Computed values

[DFT-PBEsol] MnCo3Al2 (P4/mmm, no. 123) (remark: other calculations of this phase find no net moment): magnetic moment = 4.19 μB/formula unit
[DFT-r2SCAN] LuPt6AgB2 (P6/mmm): net magnetic moment = 0.00 μB per formula unit
[DFT-r2SCAN] Ba2Nb5V3O11N (Amm2, no. 38): total magnetic moment = 0.00 μB/formula unit
[DFT-r2SCAN] Rb24Pb7SbF48 (P1, no. 1) (remark: the magnetic order is undecided): total spin moment per formula unit = 1.00 μB
[DFT-r2SCAN] Mg2Ru2SiB (F222, no. 22): total spin moment = 0.00 μB per formula unit
[MVS] TiVO4 (C2/m): net magnetic moment = 1.00 μB per formula unit
[LDA+U] NiC2N2Se2 (C2/m) (remark: another spin order may be lower): total magnetic moment per formula unit = 2.00 μB
[B3LYP] Eu2ZnGe2OS6 (P-42_1m, no. 113): total magnetic moment = 14.00 μB per formula unit
[DFT-r2SCAN] L21 TiMnCo2: net magnetisation per formula unit = 5.01 μ_B
[DFT-r2SCAN] Rb2VGe3O9 (P6_3/m, no. 176): total magnetic moment = 0.00 μB per formula unit
[DFT-r2SCAN] SrRh2Cu4 (I4/mmm): magnetic moment per formula unit = 1.16 μB
[DFT-PBEsol] Hf2CuGe4 (Cmcm, no. 63): magnetic moment = 0.00 μB/formula unit
[r2SCAN+rVV10] LaYNiS5 (P-1, no. 2): total magnetic moment = 0.00 μB/formula unit
[DFT-PBEsol] Ti2NbAu2B4 (P-3m1, no. 164): net magnetic moment = 0.00 μB/formula unit
[DFT-HSE06] zirconium germanate (ZrGeO4) (Cmmm, no. 65): net magnetic moment = 0.00 μB per formula unit
[DFT-HSE06] B3P3N8 (Cc, no. 9): total spin moment = 0.00 μB per formula unit
[DFT-r2SCAN] SrRu2O4 (P2_1/m, no. 11) (remark: the magnetic order is undecided): total magnetic moment per formula unit = 2.00 μB
[DFT-r2SCAN] Nb5Se4 (I4/m, no. 87): total magnetic moment = 0.00 μB per formula unit
[DFT-PBE] MnNiO2 (C2/m): net magnetic moment = 0.00 μB per formula unit
[DFT-r2SCAN] TaCoCuAl4 (P4/mmm, no. 123): net moment = 0.00 μB/formula unit
[DFT-PBEsol] Sc2CrPt9 (P4/mmm, no. 123) (remark: another spin order may be lower): magnetic moment = 2.20 μB/formula unit
[DFT-r2SCAN] CsCd2AlTe4 (P3121): total magnetic moment = 0.00 μB per formula unit
[DFT (LDA)] Fe3CoPt3Ni5 (Pmmm) (remark: another spin order may be lower): total magnetic moment = 14.69 μB per formula unit
[r2SCAN+rVV10] LaCuSb2 (Cmcm, no. 63): total magnetic moment = 0.00 μB per formula unit
[DFT-HSE06] Eu2PaO4Cl (P4/mmm, no. 123): net magnetic moment = 14.0 μB per formula unit
[LAK] MnSeTe (P2_1/c, no. 14) (remark: another spin order may be lower): magnetic moment = 0.92 μB per formula unit
[DFT-r2SCAN] NiCoO2 (C2/m): net moment per formula unit = 0.00 μB
[DFT-r2SCAN] Zr3Pb (I-4): total magnetic moment = 0.00 μB per formula unit
[DFT-r2SCAN] Mn3FeCo8Si4 (Pm-3m, no. 221): total magnetic moment = 21.00 μB per formula unit
[r2SCAN+rVV10] La4AsO4I (Cmmm, no. 65): net magnetic moment = 0.00 μB/formula unit
[DFT-r2SCAN] Ba5Sr2Ca5 (C2/m): net magnetic moment = 0.00 μB/formula unit
[DFT-r2SCAN] CoRuCu16 (C2/m) (remark: another spin order may be lower): net magnetic moment = 2.19 μB/formula unit